formula & symmetry & case & method & calculated smallest valence-to-conduction band separation at the same k-point [eV] & experimental value \\
\hline
CaMgVF6 & P-31c & - & HSE06 & 3.89 & - \\
wurtzite-stannite copper zinc silicon sulfide & - & geometry: r2SCAN & r2SCANh & 2.52 & smallest direct gap = 3.32 eV (wurtz-stannite, 300 K) \\